First-principles data

formula & method & remark & static relative permittivity \\
\hline
glassy ZTO (Zn:Sn = 62:38) & r²SCAN & a learned potential made the glass & 14.808 \\
amorphous Hf90Sr10 oxynitride with 17% N & r²SCAN & a learned potential made the glass & 19.468 \\
glassy germanium-tellurium-selenium (31 at.% Ge, 17 at.% Te and 52 at.% Se) & r²SCAN & a learned potential made the glass & 10.859 \\
glassy Si23Al4.6Y4.6B3.2O64.6 & r²SCAN & a learned potential made the glass & 5.749 \\
glassy Ga25.7Al11.5Sn2.4O60.5 & r²SCAN & a learned potential made the glass & 12.065 \\
glassy Al21.4Y12.1Si5.4O61.1 & r²SCAN & a learned potential made the glass & 10.901 \\
glassy Al31.1Si11.5O32.7N24.7 & r²SCAN & a learned potential made the glass & 9.013 \\
glassy Sn13.9In13.5Hf8.2O64.4 & r²SCAN & a learned potential made the glass & 17.331 \\
glassy Ta15.9Zr9.5La6.3O68.3 & r²SCAN & a learned potential made the glass & 21.018 \\
glassy arsenic-selenium-sulfur (47 at.% As, 25 at.% Se and 28 at.% S) & r²SCAN & a learned potential made the glass & 10.3 \\
glassy Si21.5Al11.3K4.9O62.3 & r²SCAN & a learned potential made the glass & 5.31 \\
glassy B15.7Si15.2Al10.3O37.6N21.2 & r²SCAN & a learned potential made the glass & 6.127 \\